Calculated properties

Mn2Cr3Li13Si10HF10 (space group P4mm, #99) by a learned potential, quasi-harmonic to first order, at constant pressure, without any electrons' part, on a structure that the potential relaxed and DFT didn't → heat capacity at constant pressure at 300 K by a learned potential 819 J/(mol K)
Co3Be2B (cobalt beryllium boride) (space group Cmmm, #65) by a learned potential, quasi-harmonic to first order, at constant pressure, on a structure that the potential relaxed and DFT didn't → heat capacity at constant pressure at 300 K by a learned potential 118.2 J/(mol K)
Cd2SnSiP4 (space group I-4) by a learned potential, quasi-harmonic to first order, at constant pressure, on a structure that the potential relaxed and DFT didn't → heat capacity at constant pressure at 300 K by a learned potential 175.2 J/(mol K)
Lu2BeO4 (lutetium beryllium oxide) (space group C2/m, #12) by a learned potential, quasi-harmonic to first order, at constant pressure, on a structure that the potential relaxed and DFT didn't → heat capacity at constant pressure at 300 K by a learned potential 135.1 J/(mol K)
C40 NbSi2 (space group P6222) by a learned potential, quasi-harmonic to first order, at constant pressure, without any electrons' part, on a structure that the potential relaxed and DFT didn't → heat capacity at constant pressure at 300 K by a learned potential 65.4 J/(mol K) [expt.: heat capacity = 64.6 J/(mol K) (298.15 K)]
Be3Co5GeSi (space group R3m, #160) by a learned potential, quasi-harmonic to first order, at constant pressure, on a structure that the potential relaxed and DFT didn't → heat capacity at constant pressure at 300 K by a learned potential 209 J/(mol K)
Sc8CAs6 (space group Fm-3m, #225) by a learned potential, quasi-harmonic to first order, at constant pressure, on a structure that the potential relaxed and DFT didn't → heat capacity at constant pressure at 300 K by a learned potential 344 J/(mol K)
BiBa4AsO (space group I4mm, #107) by a learned potential, quasi-harmonic to first order, at constant pressure, without any electrons' part, on a structure that the potential relaxed and DFT didn't → heat capacity at constant pressure at 300 K by a learned potential 171.5 J/(mol K)
ScOs3B4 (scandium osmium boride) (space group Cmcm, #63) by a learned potential, quasi-harmonic to first order, at constant pressure, without any electrons' part, on a structure that the potential relaxed and DFT didn't → heat capacity at constant pressure at 300 K by a learned potential 151.2 J/(mol K)
MgP2N4 (space group R-3) by a learned potential, quasi-harmonic to first order, at constant pressure, without any electrons' part, on a structure that the potential relaxed and DFT didn't → heat capacity at constant pressure at 300 K by a learned potential 97.3 J/(mol K)
TiNb2C2 (titanium niobium carbide) (space group R-3m, #166) by a learned potential, quasi-harmonic to first order, at constant pressure, without any electrons' part, on a structure that the potential relaxed and DFT didn't → heat capacity at constant pressure at 300 K by a learned potential 93.0 J/(mol K)
zinc aluminate spinel (ZnAl2O4) by a learned potential, quasi-harmonic to first order, at constant pressure, without any electrons' part, on a structure that the potential relaxed and DFT didn't → heat capacity at constant pressure at 300 K by a learned potential 117.6 J/(mol K) [expt.: heat capacity = 124 J/(mol K) (spinel)]
MgNi2Sb (magnesium nickel antimonide) (space group Fm-3m, #225) by a learned potential, quasi-harmonic to first order, at constant pressure, on a structure that the potential relaxed and DFT didn't → heat capacity at constant pressure at 300 K by a learned potential 99.2 J/(mol K)
BaMn2O(PO4)2 (space group C2) by a learned potential, quasi-harmonic to first order, at constant pressure, without any electrons' part, on a structure that the potential relaxed and DFT didn't → heat capacity at constant pressure at 300 K by a learned potential 239 J/(mol K)
TaIrSi (tantalum iridium silicide) (space group Pnma, #62) by a learned potential, quasi-harmonic to first order, at constant pressure, on a structure that the potential relaxed and DFT didn't → heat capacity at constant pressure at 300 K by a learned potential 67.2 J/(mol K)
chalcopyrite zinc silicon nitride (ZnSiN2) by a learned potential, quasi-harmonic to first order, at constant pressure, without any electrons' part, on a structure that the potential relaxed and DFT didn't → heat capacity at constant pressure at 300 K by a learned potential 62.4 J/(mol K)